{"formula": "LaPdSb", "sg": "P63/mmc, no. 194", "case": "holes in the valence band", "xc": "HSE06 + spin-orbit coupling", "highest power factor over relaxation time (300 K) [×10¹⁰ W/(m K² s)]": 1.6, "highest power factor over relaxation time (600 K) [×10¹⁰ W/(m K² s)]": 4.3, "highest power factor over relaxation time (900 K) [×10¹⁰ W/(m K² s)]": 8.4}
{"formula": "In5SnBi2", "sg": "Pbam", "xc": "r²SCAN+rVV10", "reflectance (450 nm) [%]": 82, "reflectance (550 nm) [%]": 80, "reflectance (633 nm) [%]": 81, "reflectance (650 nm) [%]": 82}
{"formula": "Mn2Pd9Zn", "sg": "P4/mmm, no. 123", "xc": "DFT-r2SCAN", "quadrupole coupling size (Zn) [MHz]": 0.173, "highest NQR line (Zn) [MHz]": 0.052}
{"formula": "Sr2NiO3F", "sg": "I4mm", "xc": "r²SCAN+U", "net magnetic moment [μB/atom]": 0.1}
{"formula": "rock-salt barium telluride", "case": "(100) slab", "xc": "DFT-r2SCAN", "surface energy [J/m2]": 0.3}
{"formula": "HoY2N3", "sg": "P-3m1", "xc": "DFT-HSE06", "remark": "4f levels left out", "calculated band gap [eV]": 1.0}
{"formula": "ScPd4Sb", "sg": "C2/m, no. 12", "xc": "DFT-r2SCAN", "states at the Fermi level [per eV per atom]": 0.37}
{"formula": "Au2GeSb", "sg": "R-3m, no. 166", "xc": "HISS", "density of states within about 0.2 eV of the Fermi level [states/eV per atom]": 0.353, "mean Fermi velocity [10⁵ m/s]": 12.25}
{"formula": "Ca2Au3Al4Ge", "sg": "P-4m2, no. 115", "xc": "DFT-r2SCAN", "quadrupole coupling size (Ge) [MHz]": 54.2, "highest NQR line (Ge) [MHz]": 9.04}
{"formula": "BaMgPF", "sg": "P4/nmm, no. 129", "case": "conduction electrons", "xc": "HSE06 + spin-orbit coupling", "highest power factor over relaxation time (300 K) [×10¹⁰ W/(m K² s)]": 3.1, "highest power factor over relaxation time (600 K) [×10¹⁰ W/(m K² s)]": 8.7, "highest power factor over relaxation time (900 K) [×10¹⁰ W/(m K² s)]": 17}
{"formula": "Sr2CoTaO6", "sg": "Fm-3m, no. 225", "xc": "r²SCAN+U", "strongest infrared line [cm-1]": 600, "strongest infrared line's intensity [km/mol]": 6156, "total infrared intensity [km/mol]": 12033, "highest polar longitudinal frequency [cm-1]": 777}
{"formula": "Cu contact on GaAs(100)", "xc": "DFT-r2SCAN", "interface energy [J/m²]": 1.27}
{"formula": "Cs2NaLiSe2", "sg": "P-4m2, no. 115", "xc": "DFT-r2SCAN", "mean electron effective mass [m_e]": 0.28}
{"formula": "Zn3Fe4Mo6O24", "sg": "P-1, no. 2", "xc": "r²SCAN+U", "elastic constant (C45) [GPa]": -0.5, "elastic constant (C46) [GPa]": -1.3, "elastic constant (C56) [GPa]": 5.3}
{"formula": "C12H12Cu2N8", "sg": "P21/c, no. 14", "xc": "DFT-HSE06", "calculated layer band gap [eV]": 2.98}
{"formula": "CsWN2", "sg": "Fd-3m", "xc": "DFT-r2SCAN", "density of W d states at the Fermi level [per eV per W atom]": 1.05}